First-principles data

r2SCAN+rVV10 predicts that C₂₂H₁₆AgN₂O₈S₈ [P1̄] has a Vzz at the Ag nucleus of -37.5 ×10²¹ V/m², an EFG asymmetry parameter η at the Ag site of 0.06, a Vzz at the N nucleus of -9.27 ×10²¹ V/m², an EFG asymmetry parameter η at the N site of 0.04, a magnitude of CQ(N) of 4.58 MHz and a highest nuclear quadrupole resonance frequency of nitrogen of 3.48 MHz.
r2SCAN+rVV10 gives Ba₂AgBi₃ intermetallic [Pmm2] a Vzz at the Ag nucleus of 10.4 ×10²¹ V/m² and an EFG asymmetry parameter η at the Ag site of 0.75.
r2SCAN predicts that TiV(PO₄)₃ [R3c] has a Vzz at the Ti nucleus of 1.29 ×10²¹ V/m², an EFG asymmetry parameter η at the Ti site of 0.00, a magnitude of CQ(Ti) of 7.69 MHz, a highest nuclear quadrupole resonance frequency of titanium of 1.65 MHz, a Vzz at the V nucleus of 0.78 ×10²¹ V/m² and an EFG asymmetry parameter η at the V site of 0.00.
r2SCAN+U gives Na2FeU2(C2O4)6·4H2O [P-1] a Vzz at the Na nucleus of 1.05 ×10²¹ V/m², an EFG asymmetry parameter η at the Na site of 0.68, a magnitude of CQ(Na) of 2.65 MHz, a highest nuclear quadrupole resonance frequency of sodium of 1.42 MHz, a Vzz at the Fe nucleus of 20.7 ×10²¹ V/m² and an EFG asymmetry parameter η at the Fe site of 0.08.
r2SCAN+rVV10 predicts that C₈H₈BF₂LiN₂O₄ [P2₁/m] has a Vzz at the Li nucleus of 0.154 ×10²¹ V/m², an EFG asymmetry parameter η at the Li site of 0.33, a magnitude of CQ(Li) of 0.149 MHz, a highest nuclear quadrupole resonance frequency of lithium of 0.076 MHz, a Vzz at the B nucleus of 0.34 ×10²¹ V/m² and an EFG asymmetry parameter η at the B site of 0.29.
r2SCAN+rVV10 predicts that LiTl5Br6 [C2/m] has a Vzz at the Li nucleus of 0.075 ×10²¹ V/m², an EFG asymmetry parameter η at the Li site of 0.12, a magnitude of CQ(Li) of 0.072 MHz and a highest nuclear quadrupole resonance frequency of lithium of 0.036 MHz.
r2SCAN predicts that LaHfNi₂Si₂ (lanthanum hafnium nickel silicide) [P3̄m1] has a Vzz at the Si nucleus of 2.68 ×10²¹ V/m² and an EFG asymmetry parameter η at the Si site of 0.00.
r2SCAN predicts that CaBi₂O(PO₄)₂ [Pnma] has a Vzz at the Ca nucleus of -4.10 ×10²¹ V/m², an EFG asymmetry parameter η at the Ca site of 0.16, a magnitude of CQ(Ca) of 4.05 MHz and a highest nuclear quadrupole resonance frequency of calcium of 0.865 MHz.